BiMgO3 [Pnma], holes | r2SCAN+SOC (remark: The undoped crystal's own electrons and holes change the coefficient by 10 μV/K or more up to 10²¹ per cm³ at 300 K, up to 10²¹ at 600 K and up to 10²¹ at 900 K, and the second set's often at heavier doping and lower temperature too. Those values hang on the overlap, and on giving electrons and holes the same relaxation time. r2SCAN can close a real gap. HSE06 gives these bands no gap) | Seebeck coefficient at 900 K (doping 1e+18 per cm³): 1 μV/K | Seebeck coefficient at 900 K (doping 1e+19 per cm³): 1 μV/K | Seebeck coefficient at 900 K (doping 1e+20 per cm³): 2 μV/K | Seebeck coefficient at 900 K (doping 1e+21 per cm³): 9 μV/K
ScTaCo2Sb2 [Pmn21], electrons | HSE06+SOC | Seebeck coefficient at 900 K (doping 1e+18 per cm³): -720 μV/K | Seebeck coefficient at 900 K (doping 1e+19 per cm³): -557 μV/K | Seebeck coefficient at 900 K (doping 1e+20 per cm³): -361 μV/K | Seebeck coefficient at 900 K (doping 1e+21 per cm³): -172 μV/K
zirconium ruthenium palladium antimonide (Zr2RuPdSb2) [I-42d], valence-band holes | HSE06+SOC | Seebeck coefficient at 900 K (doping 1e+18 per cm³): 709 μV/K | Seebeck coefficient at 900 K (doping 1e+19 per cm³): 558 μV/K | Seebeck coefficient at 900 K (doping 1e+20 per cm³): 365 μV/K | Seebeck coefficient at 900 K (doping 1e+21 per cm³): 196 μV/K
CaLaAgF6 [P3], electrons | r2SCAN+SOC | Seebeck coefficient at 900 K (doping 1e+18 per cm³): -598 μV/K | Seebeck coefficient at 900 K (doping 1e+19 per cm³): -400 μV/K | Seebeck coefficient at 900 K (doping 1e+20 per cm³): -210 μV/K | Seebeck coefficient at 900 K (doping 1e+21 per cm³): -66 μV/K
Te2O3F2 [P-1], mobile electrons | HSE06+SOC | Seebeck coefficient at 900 K (doping 1e+18 per cm³): -724 μV/K | Seebeck coefficient at 900 K (doping 1e+19 per cm³): -526 μV/K | Seebeck coefficient at 900 K (doping 1e+20 per cm³): -330 μV/K | Seebeck coefficient at 900 K (doping 1e+21 per cm³): -145 μV/K
RbPt2S3 [R-3m], holes | HSE06+SOC | Seebeck coefficient at 900 K (doping 1e+18 per cm³): 793 μV/K | Seebeck coefficient at 900 K (doping 1e+19 per cm³): 595 μV/K | Seebeck coefficient at 900 K (doping 1e+20 per cm³): 397 μV/K | Seebeck coefficient at 900 K (doping 1e+21 per cm³): 201 μV/K
silver aluminum tin selenide (AgAlSnSe4) [I-4], mobile electrons | r2SCAN+SOC | Seebeck coefficient at 900 K (doping 1e+18 per cm³): -486 μV/K | Seebeck coefficient at 900 K (doping 1e+19 per cm³): -296 μV/K | Seebeck coefficient at 900 K (doping 1e+20 per cm³): -160 μV/K | Seebeck coefficient at 900 K (doping 1e+21 per cm³): -88 μV/K
Bi4Ti3O12 [I4/mmm], holes | r2SCAN+SOC | Seebeck coefficient at 900 K (doping 1e+18 per cm³): 632 μV/K | Seebeck coefficient at 900 K (doping 1e+19 per cm³): 434 μV/K | Seebeck coefficient at 900 K (doping 1e+20 per cm³): 237 μV/K | Seebeck coefficient at 900 K (doping 1e+21 per cm³): 77 μV/K